## K₂Sc₂As₂O (I4/mmm)
r²SCAN results
elastic modulus c11: 125 GPa
elastic modulus c12: 52.6 GPa
elastic modulus c13: 12.5 GPa
elastic modulus c33: 48.2 GPa
elastic modulus c44: 15.7 GPa
elastic modulus c66: 73.8 GPa

## Ti₅Rh₄Ir (P4/mmm)
r²SCAN results
elastic modulus c11: 326 GPa
elastic modulus c12: 120 GPa
elastic modulus c13: 161 GPa
elastic modulus c33: 292 GPa
elastic modulus c44: 60.7 GPa
elastic modulus c66: 53.8 GPa

## lithium guanidinate (P2₁/c)
r2SCAN+rVV10 results
elastic modulus c46: 4.2 GPa

## BaMgZnS₃ (Cmcm)
r²SCAN results
elastic modulus c11: 109 GPa
elastic modulus c12: 35.2 GPa
elastic modulus c13: 30.4 GPa
elastic modulus c22: 92.0 GPa
elastic modulus c23: 25.1 GPa
elastic modulus c33: 85.1 GPa

## La₄GePSe₂ (P2/m)
r2SCAN+rVV10 results
elastic modulus c44: 57.3 GPa
elastic modulus c55: 56.8 GPa
elastic modulus c66: 43.5 GPa
elastic modulus c15: -21.0 GPa
elastic modulus c25: 20.9 GPa
elastic modulus c35: 0.2 GPa

## ScNi₈P₂ (C2/m)
r²SCAN results
elastic modulus c44: 107 GPa
elastic modulus c55: 99.8 GPa
elastic modulus c66: 86.1 GPa
elastic modulus c15: 6.4 GPa
elastic modulus c25: -6.3 GPa
elastic modulus c35: 30.0 GPa

## Bi₂ZnO₄ (C2/m)
r2SCAN+rVV10 results
remark: elastically unstable
elastic modulus c44: -3.5 GPa
elastic modulus c55: 29.4 GPa
elastic modulus c66: 21.4 GPa
elastic modulus c15: -4.1 GPa
elastic modulus c25: -0.2 GPa
elastic modulus c35: 2.9 GPa

## Ca₅In₄Sn (P4/mmm)
r²SCAN results
elastic modulus c11: 51.6 GPa
elastic modulus c12: 30.4 GPa
elastic modulus c13: 32.9 GPa
elastic modulus c33: 49.4 GPa
elastic modulus c44: 36.9 GPa
elastic modulus c66: 37.8 GPa

## La2Co (C2/m)
r2SCAN+rVV10 results
remark: elastically unstable
elastic modulus c44: -0.9 GPa
elastic modulus c55: 10.8 GPa
elastic modulus c66: 8.7 GPa
elastic modulus c15: -3.3 GPa
elastic modulus c25: 2.8 GPa
elastic modulus c35: 10.6 GPa

## SrPtZnAl (R3m)
r²SCAN results
elastic modulus c11: 165 GPa
elastic modulus c12: 61.7 GPa
elastic modulus c13: 23.6 GPa
elastic modulus c33: 96.0 GPa
elastic modulus c44: 13.9 GPa
elastic modulus c14: -1.0 GPa

## Sr2CaNbO6 (P21/c)
r²SCAN results
elastic modulus c46: -6.0 GPa

## In₆IrSe₂S (P1)
r2SCAN+rVV10 results
elastic modulus c11: 48.1 GPa
elastic modulus c12: 29.0 GPa
elastic modulus c13: 28.9 GPa
elastic modulus c22: 74.8 GPa
elastic modulus c23: 43.4 GPa
elastic modulus c33: 74.2 GPa